- Ge7Si9 (Pm, No. 6), antimony-for-germanium substitution, site 1a at 0.63 0 0.63, in the growth that favours it most: r2SCAN with HSE06 band edges (remark: further charges may be stable) formation energy in the +1 charge state with the Fermi level at the valence band maximum 0.24 eV, formation energy in the 0 charge state with the Fermi level at the valence band maximum 1.21 eV
- Cd2GeSiP4 (I-4, No. 82), germanium antisite on the cadmium site, site 2a at 0 0 0, in the growth that favours it most: r2SCAN with HSE06 band edges formation energy in the +2 charge state with the Fermi level at the valence band maximum -0.62 eV, formation energy in the +1 charge state with the Fermi level at the valence band maximum 0.23 eV, formation energy in the 0 charge state with the Fermi level at the valence band maximum 1.36 eV, formation energy in the -1 charge state with the Fermi level at the valence band maximum 3.58 eV, formation energy in the -3 charge state with the Fermi level at the valence band maximum 7.78 eV, formation energy in the -4 charge state with the Fermi level at the valence band maximum 10.11 eV